Calculated properties

r²SCAN + SOC predicts that Hf2Se3S (P-3m1, trigonal) has a valence-band split-off energy of 0.47 eV, a VB spin splitting of 0.00 meV, a linear spin-splitting coefficient for holes of 0.00 eV Å, a conduction-band spin splitting of 0.00 meV and a linear spin-splitting coefficient of the conduction band of 0.00 eV Å. r²SCAN + SOC predicts that RaMg2As2 (P-3m1) has a valence-band split-off energy of 0.34 eV, a VB spin splitting of 0.00 meV, a linear spin-splitting coefficient for holes of 0.00 eV Å, a conduction-band spin splitting of 0.00 meV and a linear spin-splitting coefficient of the conduction band of 0.00 eV Å. r²SCAN + SOC predicts that RbLu2CuSe3S (Cmcm) has a valence-band split-off energy of 0.10 eV, a VB spin splitting of 0.00 meV, a linear spin-splitting coefficient for holes of 0.00 eV Å, a conduction-band spin splitting of 0.00 meV and a linear spin-splitting coefficient of the conduction band of 0.00 eV Å. r²SCAN + SOC predicts that SrPtF6 (R-3, rhombohedral) has a valence-band split-off energy of 0.69 eV, a VB spin splitting of 0.00 meV, a linear spin-splitting coefficient for holes of 0.00 eV Å, a conduction-band spin splitting of 0.00 meV and a linear spin-splitting coefficient of the conduction band of 0.00 eV Å. r²SCAN + SOC gives Y2ZnO4 (Fd-3m, cubic) a valence-band split-off energy of 0.033 eV, a VB spin splitting of 0.00 meV, a linear spin-splitting coefficient for holes of 0.00 eV Å, a conduction-band spin splitting of 0.00 meV and a linear spin-splitting coefficient of the conduction band of 0.00 eV Å. r²SCAN + SOC gives MgCd4Se5 (I-4, tetragonal) a valence-band split-off energy of 0.36 eV, a VB spin splitting of 0.00 meV and a conduction-band spin splitting of 0.00 meV.